Computed values

## triclinic Ba2S5Y2 (P-1)
r²SCAN results
volume per atom: 29.3 Å^3/atom

## orthorhombic InLa3Sb (Fmmm)
r²SCAN+rVV10 results
volume per atom: 32.0 Å^3/atom

## cubic Os2Pa (Fd-3m)
r²SCAN results
volume per atom: 17.9 Å^3/atom

## cubic PtSnTe (P2_13)
r²SCAN+rVV10 results
volume per atom: 23.1 Å^3/atom